Computed values

Compound, Symmetry, System, Method, Remark, Result
Ag2HgSnS2Se2, Fmm2, -, PET-OMAD-S (machine-learned potential), without LO-TO splitting, highest Γ-point phonon frequency 305 cm^-1
hexagonal PuGa2, P6/mmm, -, r2SCAN, -, reflectance dip wavelength 530 nm; reflectivity at the dip wavelength 38 %
tetragonal Ti2CuIn, I4/mmm, -, r2SCAN, -, principal EFG component Vzz at the Cu site -0.23 ×10²¹ V/m²; EFG asymmetry parameter η at the Cu site 0.00; Cu quadrupolar coupling magnitude 1.24 MHz; maximum copper nuclear quadrupole resonance (NQR) frequency 0.619 MHz; principal EFG component Vzz at the In site 0.83 ×10²¹ V/m²; EFG asymmetry parameter η at the In site 0.00
MnNiAs, Pnma, -, r2SCAN, -, magnetic moment 1.33 μB per atom
orthorhombic Dy3Ag4Sn4, Immm, -, r2SCAN, -, ρ_calc 9.13 g/cc; energy above the convex hull of competing phases 9 meV atom⁻¹; N(EF) 0.21 per eV per atom
(11-1)-oriented monoclinic ZnRhF5 surface, C2/c, "top layer half a layer of Rh, then F", r2SCAN, -, "Rh surface-atom displacement along the outward normal, referenced to the slab center -1.04 Å"
Ti5Si4(100) (P41212)/BaZnOS(110) (Cmcm) interface, -, -, r²SCAN+rVV10, -, shortest interatomic distance across the interface 1.74 Å; interface dipole barrier 0.83 eV
triclinic Sr4ZrN4, P-1, at 600 K, r2SCAN, -, frequency at 50% cumulative lattice thermal conductivity 45 cm^-1; frequency at 90% cumulative lattice thermal conductivity 162 cm^-1
AgAl0.25Ga0.75Se2, I-42d, random alloy, r2SCAN, -, formation energy from the elements -0.59 eV/atom
orthorhombic digallium triselenide, -, -, r²SCAN and r²SCAN+rVV10, signs depend on the cell's orientation, electronic part of the linear electro-optic coefficient r51 3.87 pm/V; electronic part of the linear electro-optic coefficient r13 3.79 pm/V; electronic part of the linear electro-optic coefficient r42 -3.05 pm/V; electronic part of the linear electro-optic coefficient r23 -2.97 pm/V; electronic part of the linear electro-optic coefficient r33 1.84 pm/V
(103)-oriented tetragonal CaCrNiAs2 surface, I-4m2, "top layer Ni, then As", r2SCAN, -, E_vac − EF 4.14 eV
K2BiF5, Pnma, -, r2SCAN, -, electronic contribution to the dielectric constant 2.34; lattice contribution to the static dielectric constant 6.75; real part of the refractive index 1.53; linear birefringence 0.057; reflectance in the transparent region below the gap 0.044; high-frequency polarizability α∞ 10.2 Å³ per formula unit